r2SCAN gives tetragonal CuInY₂ (No. 123) an electronic DOS at the Fermi energy of 0.60 per eV per atom. r2SCAN gives tetragonal MgPd₆Ti (No. 123) an electronic DOS at the Fermi energy of 0.77 per eV per atom.